Simulation summary

According to the study of a defect in HSE06 (with r²SCAN's lattice and size correction), a gold-for-zinc substitution in Sr2ZnS3 [Pnma] has a donor level below the CBM (HSE06) of 3.09 eV, a defect acceptor charge transition level (CTL) relative to EV from the HSE06 hybrid functional of 0.77 eV and a HSE06 energy separation between the deepest defect level and the nearest band edge of 0.77 eV.

At the the study of a defect in HSE06 (with r²SCAN's lattice and size correction) level, Sn on Zn's site in ZnBe2Se3 [Cc] shows a donor level below the CBM (HSE06) of 1.91 eV, a defect acceptor charge transition level (CTL) relative to EV from the HSE06 hybrid functional of 3.40 eV and a HSE06 energy separation between the deepest defect level and the nearest band edge of 1.61 eV.

At the the study of a defect in HSE06 (in r²SCAN's lattice) level, a manganese-for-germanium substitution in germanium disulfide [I-42d] shows a donor level below the CBM (HSE06) of 3.51 eV, a defect acceptor charge transition level (CTL) relative to EV from the HSE06 hybrid functional of 1.05 eV and a HSE06 energy separation between the deepest defect level and the nearest band edge of 1.60 eV.

According to the study of a defect in HSE06 (with r²SCAN's lattice and size correction), O vacancy in Ti3Te2O12 [P321] has a donor level below the CBM (HSE06) of 2.03 eV and a depth of the deepest anion vacancy level from the nearest band edge (HSE06) of 1.81 eV.